* amorphous Si51B36Y13 oxide: r²SCAN+rVV10 (remark: a learned potential made the glass) longitudinal sound velocity 4.81 km s⁻¹, transverse sound velocity 2.85 km s⁻¹
* 2H-MoS2 [P63/mmc], N on S's site next to a vacancy of Mo: HSE (remark: N_S–v_Mo can rearrange into a lower defect) complex binding energy for (N_S-Va_Mo)× from N_S× + Va_Mo× (positive means attraction) 0.63 eV
* C₁₆H₂₀CoN₁₄ [No. 2]: r²SCAN+rVV10 magnetic moment per atom 0.06 Bohr magnetons per atom
* Cd₄TeSeS₂ [No. 121], Pr on the Cd site (Pr_Cd): r²SCAN+rVV10 with HSE06 band edges (remark: 4f levels left out) (0/+) donor level above the valence band 1.57 eV, (0/+) donor level below the conduction band 0.02 eV
* BiAu₂AgO [No. 1]: r²SCAN+rVV10 mass density 13.01 g/cm^3, decomposition energy ΔEd (compound minus competing phases) 62 meV/atom, crystal binding energy relative to isolated atoms 3.66 eV atom⁻¹, electronic DOS g(EF) 0.21 per eV per atom
* ordered In₀.₅Al₀.₅Sb [No. 122], temperature: 300: r²SCAN+rVV10 κL,c(300 K) from DFT (r2SCAN) + phonon BTE 13.74 W/(m·K)
* RuO4 [P-43n]: r²SCAN+rVV10 elastic stiffness constant C11 34.3 GPa, elastic stiffness constant C12 8.4 GPa, elastic stiffness constant C44 11.6 GPa
* NbGa₄O₈ [No. 12]: r²SCAN elastic stiffness constant C46 -10.5 GPa